First-principles data

Within GGA-PBEsol, Zn2PN3 (space group Cmc21) (+1% uniaxial strain along [100]) is found to have a frequency of the lowest Γ-point optical mode (negative values denote imaginary frequencies) of 127.4 1/cm, an orientationally averaged electronic relative permittivity εr,∞ of 5.467 and a polarization-averaged long-wavelength refractive index of 2.338.

Within TPSS, Nb3VW2 (space group P3m1, No. 156) is found to have a calculated Eg of 0.00 eV.

Within r²SCAN, LaAg4ZnAl2 (space group R-3m) is found to have a volume-normalized absorption cross section of a small nanosphere in water (400–700 nm) of 21 μm²/μm³ and a volume-normalized absorption cross section of a small nanosphere in water (700–1350 nm) of 3.8 μm²/μm³.

NaCeTi2O6 (space group Pmn21, No. 31) was studied in r2SCAN+U, where its net magnetization equals 0.00 Bohr magnetons per atom.

Within r²SCAN, Zr2CuAl4 (space group Cmcm) is found to have a plasma frequency of 2.70 eV, a √⟨v_F²⟩ of 3.20 ×10⁵ m/s, a ρ0λ product of 23.1 ×10⁻¹⁶ Ω m², a smallest intraband plasma frequency of 2.59 eV, a plasma frequency along the direction where it is highest of 2.76 eV and a resistivity–mean free path product along the best axis of 22.3 ×10⁻¹⁶ Ω m².

C8H20Cu2I2N4S4 (space group P-1) (+0.75% biaxial strain in the (010) plane) was studied in HSE06+D3, where its calculated direct gap Eg,dir equals 3.317 eV.

Within GGA-PBEsol, Mn3Sn2 (space group Pnma, No. 62) is found to have a current-weighted electron mean free path at 300 K of 2.9 nm and a transport spin polarization P (majority minus minority) of 62 %.

PbHS (space group P21/c, No. 14) was studied in r2SCAN+rVV10, where its mean Bader effective charge QB of Pb equals 1.03 e, its mean Bader effective charge QB of H equals -0.02 e and its mean Bader effective charge QB of S equals -1.02 e.